Q: What does r²SCAN give for ordered Sc₀.₅In₀.₅N [P4/mmm] (shear strain of +5.4% between the [001] and [110] directions)?
A: The energy relative to the unstrained cell is 15.62 meV/atom and the shear stress is 7.630 GPa.

Task: estimate the r²SCAN result for an atomically thin sheet of MoS₂ (+2.4% in-plane biaxial strain).
Answer: energy relative to the unstrained cell 16.84 meV/atom and mean in-plane stress, positive in tension 3.861 N/m

Task: estimate the GFN1-xTB (tight binding) result for face-centered cubic Pd (shear strain of +2.25% between the [110] and [001] directions).
Answer: energy relative to the unstrained cell 0.321 meV/atom and shear stress 0.452 GPa

Q: What does BLYP give for fcc Au (ε_biax = +3% in the (110) plane) (remark: doubtful)?
A: The energy relative to the unstrained cell is 11.30 meV/atom.

Q: What does Tersoff (force field) give for ordered Ge₀.₂₅Si₀.₇₅ [P3m1] (ε_biax = -3% in the (0001) plane)?
A: The energy relative to the unstrained cell is 25.09 meV/atom and the mean in-plane stress, positive in tension is -6.697 GPa.

Q: What does SCAN give for BaHgO2 [R-3m] (-0.5% biaxial strain in the (0001) plane)?
A: The energy relative to the unstrained cell is 0.420 meV/atom and the mean in-plane stress, positive in tension is -0.298 GPa.

Task: estimate the PBE+rVV10L result for wurtzite GaN (-3% [0001] uniaxial strain).
Answer: energy relative to the unstrained cell 11.08 meV/atom and uniaxial stress, positive in tension -9.874 GPa

Task: estimate the GGA-PBEsol result for GaAlN2 [P4/mmm] (-1% uniaxial strain along [001]).
Answer: energy relative to the unstrained cell 0.858 meV/atom and uniaxial stress, positive in tension -3.051 GPa

Q: What does GGA-PBE give for K₂Te [Fm3̄m] (ε_biax = -1% in the (001) plane)?
A: The energy relative to the unstrained cell is 0.756 meV/atom and the mean in-plane stress, positive in tension is -0.268 GPa.

Task: estimate the PET-MAD-S 1.6 (machine-learned potential) result for rock-salt PbSe [Fm3̄m] (under uniaxial strain of -3% in the [001] direction, other dimensions fixed).
Answer: energy relative to the unstrained cell 10.73 meV/atom and uniaxial stress, positive in tension -4.084 GPa

Q: What does PET-MAD-S 1.6 (machine-learned potential) give for SrGaGeH [P3m1] (ε_biax = +2% in the (0001) plane)?
A: The energy relative to the unstrained cell is 5.827 meV/atom and the mean in-plane stress, positive in tension is 2.398 GPa.

Q: What does SCAN give for rock-salt LiF (ε_biax = -0.5% in the (111) plane)?
A: The energy relative to the unstrained cell is 0.368 meV/atom and the mean in-plane stress, positive in tension is -0.981 GPa.

Q: What does GGA-PBEsol give for wurtzite BP [P63mc] (+2% biaxial strain in the (0001) plane, other dimensions held)?
A: The energy relative to the unstrained cell is 13.01 meV/atom and the mean in-plane stress, positive in tension is 8.711 GPa.

Q: What does GGA-PBEsol give for cubic diamond (C) (under uniaxial strain of +1.6% in the [001] direction, other dimensions fixed)?
A: The energy relative to the unstrained cell is 3.560 meV/atom and the uniaxial stress, positive in tension is 16.84 GPa.

Task: estimate the PET-OMAD-S+D3(BJ) (machine-learned potential) result for 6H-SiC [P6₃mc] (ε_biax = +2.4% in the (112̄0) plane).
Answer: energy relative to the unstrained cell 18.93 meV/atom and mean in-plane stress, positive in tension 12.04 GPa

Q: What does PET-OMAD-S (machine-learned potential) give for wurtzite AlN [P63mc] (+2.4% biaxial strain in the (0001) plane, other dimensions held)?
A: The energy relative to the unstrained cell is 17.81 meV/atom and the mean in-plane stress, positive in tension is 10.84 GPa.